{"compound": "Cs2Ni2Mo3O12", "space_group": "P2_13, #198", "method": "r2SCAN+U", "volume [Å³/atom]": 16.5}
{"compound": "MnNi4", "space_group": "I4/m, #87", "method": "PBEsol", "volume [Å³/atom]": 10.6}
{"compound": "FeTiV4O12", "space_group": "C2, #5", "method": "r2SCAN+U", "volume [Å³/atom]": 13.6}
{"compound": "Y3Cu2Ga", "space_group": "P-3m1", "method": "r²SCAN", "volume [Å³/atom]": 21.6}